Crystal & Symmetry & Case & Theory & Remark & Result \\
\hline
Ca2Rh2As & C2/c & - & r2SCAN & - & imaginary dielectric function ε$_{2}$ (interband only) at 0.5 eV 36; imaginary dielectric function ε$_{2}$ (interband only) at 0.75 eV 34; imaginary dielectric function ε$_{2}$ (interband only) at 1 eV 28; imaginary dielectric function ε$_{2}$ (interband only) at 1.25 eV 23; imaginary dielectric function ε$_{2}$ (interband only) at 1.5 eV 21; imaginary dielectric function ε$_{2}$ (interband only) at 2 eV 16 \\
LiGaH$_{3}$ & P2$_{1}$/c, No. 14 & - & HSE06 & - & calculated band gap 3.96 eV \\
C$_{3}$H$_{6}$P$_{2}$O$_{3}$ & Pmn2$_{1}$, No. 31 & - & r2SCAN+rVV10 shifted to the HSE06 gap & - & direct absorption onset at α = 1 μm⁻¹ 6.17 eV; calculated E$_{onset}$ − E$_{g}$ 0.09 eV; direct absorption onset at α = 10 μm⁻¹ 6.32 eV; absorption coefficient at 589 nm from direct transitions 0.00 per μm; photovoltaic efficiency limit of a 0.5 μm film from direct optical transitions 0.0 % \\
K$_{2}$PdSe$_{2}$ & Immm, No. 71 & neutral selenium vacancy (V$_{\mathrm{Se}}$), 35-atom cell, μ$_{i}$ = μ$_{i}$(pure element) & SCAN+rVV10 & doubtful: it includes the strain energy of another functional's geometry & defect formation energy 2.83 eV \\
Ce$_{3}$Ga$_{4}$Cl & I4/mcm, No. 140 & (1 0 1)-oriented surface, Cl-terminated, with Ga beneath and, on the other side, Ga-terminated, with CeGa beneath & r2SCAN & - & average surface energy 1.08 J m-2; mean tensile surface stress τ (in-plane average) 0.9 N/m \\
In$_{2}$GeSe$_{4}$ & C2/m, No. 12 & (1 1 0)-oriented surface, Se-terminated, with In beneath, from the bulk band edges & r2SCAN+rVV10 & - & surface electron affinity χ 4.87 eV \\
KNaSrCaI6 & R3 & +2% uniaxial strain along [11-20] & HSE06+BSE & - & refractive index n at 589 nm with electron-hole interaction 2.065 \\
Rb$_{2}$TbYO$_{4}$ & P$\bar{3}$m1, No. 164 & substitutional vanadium impurity at the yttrium site & DD-RSH-CAM & 4f levels left out & trap depth E$_{c}$ − E$_{t}$ (+2/+1) 5.24 eV; trap level E$_{t}$ − E$_{v}$ (+1/0) 2.72 eV; trap depth E$_{c}$ − E$_{t}$ (+1/0) 4.20 eV; trap level E$_{t}$ − E$_{v}$ (0/−1) 5.14 eV \\
ZrSe$_{3}$ & Cmcm, No. 63 & - & r2SCAN+rVV10 & elastically unstable & stiffness matrix element C$_{44}$ 16.6 GPa; stiffness matrix element C$_{55}$ 23.4 GPa; stiffness matrix element C$_{66}$ -9.3 GPa \\
Ta$_{4}$AlC$_{3}$ (0001) grown on SnO$_{2}$ (100) & - & - & r2SCAN+rVV10 & - & smallest cross-interface atomic separation 2.02 Å; interfacial dipole energy -0.998 eV \\
ordered Hg$_{0.5}$Zn$_{0.5}$S$_{0.5}$Te$_{0.5}$ & I2$_{1}$2$_{1}$2$_{1}$, No. 24 & under uniaxial strain of +0.75% in the [001] direction & PET-MAD-S 1.6+D3(BJ) (machine-learned potential) & - & directionally averaged lattice thermal conductivity κ$_{L}$ at 300 K 1.346 W m-1 K-1; mean phonon thermal conductivity κ$_{ph}$ at 300 K, excluding phonon-isotope scattering 1.357 W m-1 K-1 \\
MnPd$_{7}$ & I4/mmm, No. 139 & - & MACE-MPA-0 (machine-learned potential) & - & compression modulus 143 GPa \\
Hf$_{6}$CN$_{5}$ & C2/m, No. 12 & - & r2SCAN & - & density of states at the Fermi level with spin-orbit coupling 0.24 per eV per atom; binding energy per atom relative to free atoms (SOC included) 7.43 eV per atom \\
DyMn$_{6}$Sn$_{6}$ & P6/mmm, No. 191 & - & r2SCAN & - & N_5d(E$_{F}$) of Dy in states/(eV·Dy atom) 0.57; N_3d(E$_{F}$) of Mn in states/(eV·Mn atom) 0.67; N_5s(E$_{F}$) of Sn in states/(eV·Sn atom) 0.024; N_5p(E$_{F}$) of Sn in states/(eV·Sn atom) 0.26 \\
TiCu3 & Pmmn & -1.5% uniaxial strain along [100], other dimensions held & EAM (force field) & - & lowest Γ-point phonon frequency excluding acoustic modes (imaginary reported as negative) 78.56 cm⁻¹ \\
Al0.9375Ga0.0625As/In0.3125Al0.5625Ga0.125P on GaAs(110) & - & - & HSE06 with spin–orbit coupling & - & CBO (In$_{0.3125}$Al$_{0.5625}$Ga$_{0.125}$P relative to Al$_{0.9375}$Ga$_{0.0625}$As) -0.0320 eV; VBO (Al$_{0.9375}$Ga$_{0.0625}$As relative to In$_{0.3125}$Al$_{0.5625}$Ga$_{0.125}$P) 0.237 eV; calculated bandgap of Al$_{0.9375}$Ga$_{0.0625}$As 1.96 eV; calculated bandgap of In$_{0.3125}$Al$_{0.5625}$Ga$_{0.125}$P 2.17 eV \\
TlCrSn$_{2}$Cl$_{8}$ & P$\bar{1}$, No. 2 & - & r2SCAN+U+rVV10 & - & density of states effective mass for electrons 3.0 mₑ; effective conduction band density of states (300 K) 1.3e+20 per cm³; E(next same-spin CB) − E(lowest CB) 0.09 eV; spin splitting between the conduction band edges 1.02 eV; hole effective mass m$_{h}$* 1.6 mₑ; m$_{h}$* (DOS) 2.1 mₑ \\
Li$_{11}$InMo$_{6}$O$_{24}$ & P1, No. 1 & (0 1 1)-oriented surface & r2SCAN & - & surface formation energy 0.42 J m-2 \\
melt-quenched amorphous Ge$_{25}$Ga$_{22}$Te$_{53}$ & - & - & r2SCAN+rVV10 & a learned potential made the glass; its conductivities tend to be high & minimum thermal conductivity at 300 K (Cahill-Pohl model) 0.31 W m-1 K-1; Cahill–Pohl κ$_{min}$ in the high-temperature limit 0.32 W m-1 K-1; longitudinal sound velocity v$_{l}$ 2.70 km/s; v$_{T}$ 1.51 km/s \\
ZrMnNiAl$_{5}$ & I4mm, No. 107 & - & r2SCAN with spin–orbit coupling & - & magnetocrystalline anisotropy energy per unit volume -0.31 MJ/m³; magnetic anisotropy energy (MAE) -0.23 meV per magnetic atom; spin-only magnetisation 0.32 T \\
Cu$_{3}$PSe$_{4}$ & Pmn2$_{1}$, No. 31 & calculated at 300 K & r2SCAN & - & phonon frequency below which 50% of the heat is carried 30 cm⁻¹; phonon frequency below which 90% of the heat is carried 63 cm⁻¹ \\
Sr7PdGa16Te16Se16 & P2 & - & HSEsol & - & E$_{form}$ -0.95 eV per atom \\
K$_{2}$Cu$_{3}$(SeO$_{3}$)$_{4}$ & P$\bar{1}$, No. 2 & - & HSE06 & - & largest sphere-integrated Cu moment magnitude 0.77 Bohr magnetons; largest sphere-integrated O moment magnitude 0.11 Bohr magnetons \\
HfCu$_{2}$Zn$_{2}$ & Pmmn, No. 59 & - & r2SCAN & - & Hf 5d electron count per atom (filled states) 3.5; Hf 5d-band center vs. E$_{F}$ (occupied states) -2.22 eV; Cu 3d electron count per atom (filled states) 9.7; Cu 3d-band center vs. E$_{F}$ (occupied states) -3.22 eV; Zn 3d electron count per atom (filled states) 9.9; Zn 3d-band center vs. E$_{F}$ (occupied states) -7.47 eV \\
SbAsSe3 & Pnma & - & r2SCAN+D4 & - & theoretical density 5.54 g/cm3; ΔE vs. competing phases 17 meV per atom \\
Tm$_{2}$Ni$_{3}$In$_{5}$ & Cmc2$_{1}$, No. 36 & (1 0 0)-oriented surface, nonmagnetic calculation & r2SCAN & - & surface formation energy 1.24 J m-2 \\
Mo$_{3}$Cr$_{3}$Ge$_{2}$ & R32, No. 155 & - & PET-OMat-S (machine-learned potential) & without LO-TO splitting & top zone-centre optical mode 273 cm⁻¹ \\
Ru$_{2}$Re(NH$_{3}$)$_{10}$Cl$_{10}$ & C2/m, No. 12 & - & r2SCAN+rVV10 & - & principal EFG component V$_{zz}$ at the Ru site -22.3 ×10²¹ V/m²; quadrupole asymmetry parameter for ruthenium 0.34; magnitude of the Ru quadrupole coupling constant 249 MHz; highest ν$_{NQR}$(Ru) 73.0 MHz; principal EFG component V$_{zz}$ at the Re site 7.31 ×10²¹ V/m²; quadrupole asymmetry parameter for rhenium 0.93 \\
La6Ga2Si & Immm & - & r2SCAN & - & N_5d(E$_{F}$) of La in states/(eV·La atom) 0.98; N_4f(E$_{F}$) of La in states/(eV·La atom) 0.092; N_4s(E$_{F}$) of Ga in states/(eV·Ga atom) 0.010; N_4p(E$_{F}$) of Ga in states/(eV·Ga atom) 0.37; N_3p(E$_{F}$) of Si in states/(eV·Si atom) 0.19 \\
CoTaTe$_{2}$ & P3m1, No. 156 & - & r2SCAN+rVV10 & - & maximum phonon frequency 310 cm⁻¹; highest long-wavelength LO phonon frequency ω$_{LO}$ 310 cm⁻¹; first moment of the normalized phonon density of states 159 cm⁻¹; Debye temperature from the mean lattice vibrational frequency 306 K; largest phonon band gap 53 cm⁻¹; ZPVE 29.6 meV per atom \\
Ge$_{2}$SiAs$_{3}$ & C2/m, No. 12 & arsenic vacancy (V$_{\mathrm{As}}$), Wyckoff 4i, x = 0.34, y = 0, z = 0.95, growth conditions giving the defect its lowest formation energy & r2SCAN+rVV10 with HSE06 band edges & - & formation energy with the Fermi level at midgap 2.11 eV \\
InGaAsBi & P3m1, No. 156 & at the lattice parameters of InGaPBi & r2SCAN & - & lowest Γ-point phonon frequency excluding acoustic modes (imaginary reported as negative) 29.12 cm⁻¹ \\